Calculated properties

NaGeSbO5 [C2/c], calculated at 600 K by r2SCAN => upper cut-off frequency enclosing 50% of the integrated spectral thermal conductivity κ(ω) for 100 nm grains 86 cm-1, upper cut-off frequency enclosing 90% of the integrated spectral thermal conductivity κ(ω) for 100 nm grains 403 cm-1
CuNiSeS [R3m] by r2SCAN => second-order elastic constant C11 102 GPa, second-order elastic constant C12 62.9 GPa, second-order elastic constant C13 60.7 GPa, second-order elastic constant C33 117 GPa, second-order elastic constant C44 13.7 GPa, second-order elastic constant C14 -4.6 GPa
RbNaZrCl6 [P-31c] by r²SCAN+rVV10 => ΔE(VB1–VB2) 0.00 eV
Li3Pd4Be16Al [P-43m] by r2SCAN => volumetric mass density 4.46 g/cm3, signed distance to the hull of all other phases (positive above) -12 meV atom⁻¹, cohesive energy Ec 3.90 eV per atom, DOS at the Fermi level 0.17 per eV per atom
La2RhRuO8 [P-1] by r2SCAN => bulk modulus B 90 GPa
La3Pd3Zn [Cmcm] by r2SCAN => per-atom electron population of the occupied La(5d) states 2.2, centroid of the occupied La 5d PDOS (EF = 0) -2.06 eV, per-atom electron population of the occupied La(4f) states 0.2, centroid of the occupied La 4f PDOS (EF = 0) -2.16 eV, per-atom electron population of the occupied Pd(4d) states 9.3, centroid of the occupied Pd 4d PDOS (EF = 0) -3.42 eV
CsMo3S3 [P6_3/m] by r2SCAN => average QTAIM atomic volume of Cs 37.8 Å3, average QTAIM atomic volume of Mo 14.3 Å3, average QTAIM atomic volume of S 29.8 Å3
Ti3SbTe6 [R-3] by r²SCAN+rVV10 => density of states within about 0.2 eV of the Fermi energy 0.774 states/eV per atom
Fr2LiPd3F12 [R-3m] by HSE06 => largest absolute integrated magnetization in any Pd atomic sphere 0.62 Bohr magnetons, largest absolute integrated magnetization in any F atomic sphere 0.11 Bohr magnetons
Cs2CuNbTe4 [Fddd] by r²SCAN+rVV10 => V/N 38.7 Å3/atom
NaBaVF6 [P312], biaxially strained by +0.5% in the (0001) plane by PBEsol => net magnetic moment μ 0.22 μB/atom
1T-platinum(IV) selenide, holes by HSE06 + spin-orbit coupling => maximum power factor divided by relaxation time at 600 K with a Seebeck coefficient magnitude of at least 100 μV/K 13 ×10¹⁰ W/(m K² s), maximum power factor divided by relaxation time at 900 K with a Seebeck coefficient magnitude of at least 100 μV/K 29 ×10¹⁰ W/(m K² s)
HfNbCSe [P-6m2] by r2SCAN => V/N 15.2 Å3/atom
Li5PO [P4/mmm] by HSE06 => electron band mass 0.47 mₑ
Zr6O2N [P-31m], (0001)-oriented surface by r2SCAN => WF 3.83 eV
Mg3AgIn4 [C2/m] by r2SCAN => mean atoms-in-molecules (AIM) charge on Mg 1.41 e, mean atoms-in-molecules (AIM) charge on Ag -1.16 e, mean atoms-in-molecules (AIM) charge on In -0.77 e
NbMnFeSn [F-43m] by r2SCAN => mean atoms-in-molecules (AIM) charge on Nb 0.61 e, mean atoms-in-molecules (AIM) charge on Mn -0.04 e, mean atoms-in-molecules (AIM) charge on Fe -0.23 e, mean atoms-in-molecules (AIM) charge on Sn -0.34 e
2H-gallium monophosphide, gallium vacancy (V_Ga) by r²SCAN with HSE06 band edges (remark: further charges may be stable) => ZPL energy for electron capture by the +1 charge state 1.17 eV, reorganisation energy λ for electron capture by a centre of charge +1 0.39 eV, mean phonon energy ħω for electron capture at q = +1 16 meV, S (Huang–Rhys, lower bound) for e⁻ capture at q = +1 23.6, classical energy barrier to non-radiative electron capture by the defect in charge state +1 0.39 eV, luminescence band maximum for radiative capture of an electron by the defect with charge +1 0.78 eV
CaSb2P [P4mm] by r²SCAN+rVV10 => unscreened plasma frequency 4.77 eV, square root of the mean-square Fermi velocity 8.28 ×10⁵ m/s, figure of merit ρ0λ 21.0 ×10⁻¹⁶ Ω m², lowest plasma frequency ωp 1.31 eV, largest principal plasma frequency 5.76 eV, ρ0λ along the best axis 14.7 ×10⁻¹⁶ Ω m²
hafnium zirconate (HfZrO4) [Pc], defect pair of a tantalum-on-hafnium substitution and the oxygen vacancy (Ta_Hf–V_O), compositionally ordered alloy by HSE06 => (−/2−) CTL above the VBM 4.86 eV, (−/2−) CTL below the CBM 0.73 eV, (2−/3−) CTL above the VBM 5.01 eV, (2−/3−) CTL below the CBM 0.57 eV
NaTlTiF6 [P312] by r2SCAN => hole eff. mass (ab plane) 1.9 mₑ, hole effective mass along c 1.1 mₑ
a-Si29.7La8.8B3.3O19.2N39 by r²SCAN+rVV10 (remark: a learned potential made the glass) => longitudinal wave velocity 6.87 km s⁻¹, transverse elastic wave velocity 3.83 km s⁻¹
NiAs-type NbS [P63/mmc], +2% uniaxial strain along [1-100] by HSE06 (remark: without LO-TO splitting) => highest Γ-point phonon frequency 391 cm-1
ZrNiAl2 [R-3m] by r2SCAN => calculated band gap 0.00 eV